First-principles data

When Li8Sn (I4/mmm, #139) is calculated with HSE06, the cell volume (18 atoms) is 345.7 Å³ and the volume per atom is 19.20 Å³.
We ran r2SCAN on Pt2Ni2AgRu3 (P1, #1) and found that its volume of the conventional unit cell is 218.3 Å³, its number of atoms in the cell is 16 and its volume per atom is 13.64 Å³.
When Ba2PrNiSe5 (Cmc21) is calculated with PBE, the volume of the unit cell is 1108 Å³, the number of atoms in the cell is 36 and the volume per atom is 30.79 Å³.
We ran PBEsol on Mo2TiVO8 (Cmmm, #65) (remark: not the ground state; doubtful) and found that its cell volume V is 250.7 Å³ and its number of atoms in the cell is 24.
We ran r2SCAN on Na2In3Ge (P3m1, #156) and found that its unit-cell volume (6 atoms) is 150.2 Å³ and its volume per atom is 25.04 Å³.
We ran r2SCAN on YSc2NpO8 (Cmmm, #65) and found that its cell volume (Z = 2) is 319.4 Å³.
We ran PBE on Cd3Pr (R-3m) and found that its unit cell volume (hexagonal axes, Z = 3) is 299.9 Å³.
When Ag3P (Pm-3m) is calculated with optB88-vdW, the unit cell volume is 114.3 Å³ and the number of formula units Z is 1.